Calculated properties

- Mg12Ni5Ti2O21 in C2: r2SCAN (remark: the magnetic order is undecided) magnetic moment 2.0 μB/formula unit
- PtS₂ (platinum(IV) sulfide) in R3̄m: HSE06+D3 magnetic moment 0.00 μB per formula unit
- Sr2Pb in Pnma: r2SCAN magnetic moment per formula unit 0.00 μB
- HfNi₂Al₅ in I4/mmm: r2SCAN magnetic moment 0.00 μB per formula unit
- AgZnPS4 in I-4: r²SCAN+rVV10 net magnetic moment 0.00 μB/formula unit
- K₂LiNbO₄ in I4̄: r2SCAN magnetic moment 0.00 μB/formula unit
- ThPuBr₆ in R3̄: r²SCAN+rVV10 magnetic moment per formula unit 6.0 μB
- ScPaV₂O₈ in I4̄: r2SCAN magnetic moment 2.00 μB per formula unit
- MgNi4O8 in Imm2: r²SCAN+U total magnetic moment per formula unit 2.00 μB
- NbCo₂ in Immm: LDA magnetic moment per formula unit 1.45 μB
- Rb₂ZnU₂S₆ in C2/m: r²SCAN+rVV10 magnetic moment 4.00 μB per formula unit
- Rh8Sn13Te12 in R-3: r²SCAN+rVV10 total spin moment 0.00 μB/formula unit
- MnCrSe2 in C2/m: r2SCAN magnetic moment 0.00 μB per formula unit
- NaLiMnSe₂ in P3m1: r2SCAN total magnetic moment 0.00 μB/formula unit
- beta-Ti₂Se: r2SCAN total spin moment per formula unit 0.00 μB
- YAgPb in P6̄2m: r2SCAN magnetic moment 0.00 μB/formula unit